DFT results

HSE06 with spin–orbit coupling run on Ba2Ge (Pnma), mobile electrons finished: maximum S²σ/τ at room temperature = 2.4 ×10¹⁰ W/(m K² s)
DFT (r2SCAN) run on ThZr2F12 (C2/m) finished: static dielectric constant κ = 11.1
MS-PBEl run on TiRu5Al4 (P4/mmm) finished: enthalpy of formation = -0.75 eV/atom
DFT (r2SCAN) run on AgSc2PuO8 (C2/m) finished: energy above the ground-state hull = 90 meV atom⁻¹, cohesive energy = 5.52 eV/atom, crystal density = 6.18 g/cc, formation energy per atom including spin-orbit coupling = -2.498 eV/atom
r2SCAN with spin–orbit coupling run on TlAlSe2 (I4/mcm) (remark: The undoped crystal's own electrons and holes change the coefficient by 10 μV/K or more up to 10¹⁸ per cm³ at 600 K and up to 10¹⁹ at 900 K, and the second set's often at heavier doping and lower temperature too. Those values hang on the gap, and on giving electrons and holes the same relaxation time. r2SCAN usually makes a gap too narrow. HSE06 gives these bands a gap of 0.79 eV) finished: Seebeck coefficient S of the undoped material at 600 K = -166 μV K⁻¹, Seebeck coefficient S of the undoped material at 900 K = -135 μV K⁻¹
DFT (r2SCAN) run on benitoite-type KMgP3O9 (remark: signs depend on the cell's orientation) finished: ionic contribution to the Pockels coefficient r22 = 0.02 pm/V
DFT (r2SCAN) run on Sc4AlN4 (I4/mmm) finished: enthalpy of formation = -1.88 eV/atom
r2SCAN+rVV10 run on TaN(100) (Fm-3m) on a Nb(100) (Im-3m) substrate finished: work per unit area to separate the interface into two free surfaces = 3.00 J m⁻², closest atomic contact across the interface = 2.23 angstrom, work function of TaN minus that of Nb = -0.52 eV
r2SCAN+rVV10 run on Mg2ZnCoF8 (P-1) finished: magnetic moment per atom = 0.25 μ_B/atom
DFT (r2SCAN) run on K4SnSb2F14 (P-1) finished: B0 = 28 GPa
DFT (r2SCAN) run on Na4TiO4 (sodium orthotitanate) (P-1) finished: energy above the ground-state hull = 0.0 meV atom⁻¹, cohesive energy = 4.57 eV/atom, crystal density = 2.70 g/cc
r2SCAN+U run on MnIn2F6 (P-1) finished: dω/dP of the highest-frequency phonon = 2.6 cm-1/GPa, Gruneisen parameter of the highest phonon mode = 0.30, minimum mode Grüneisen parameter for frequencies at or above 50 cm-1 = -1.2, K = 54 GPa
strained cells' stresses (r2SCAN+U) run on Tl2Ni2O7 (Imma) finished: AMSET input longitudinal modulus = 325 GPa
DFT (r2SCAN) run on La2OS2 (Pnma) finished: lanthanum 5d occupation number per atom = 1.5, centroid of the occupied La 5d PDOS (E_VBM = 0) = -2.50 eV, lanthanum 4f occupation number per atom = 0.2, centroid of the occupied La 4f PDOS (E_VBM = 0) = -1.40 eV, oxygen 2p occupation number per atom = 4.7, centroid of the occupied O 2p PDOS (E_VBM = 0) = -2.43 eV
DFT (r2SCAN) run on CeNiP (P63/mmc) finished: magnetisation μ0M = 0.22 T, spin polarisation at the Fermi level = 65 %
r2SCAN+rVV10 run on C34H28O16 (P-1) finished: electron density-of-states effective mass = 4.8 m_0, electron effective density of states (Nc) at room temperature = 2.7e+20 cm^-3, spacing of the two lowest CBs = 1.16 eV, hole effective mass = 28 m_0, hole DOS mass mdh = 10 m_0, VB effective density of states at room temperature = 8.4e+20 cm^-3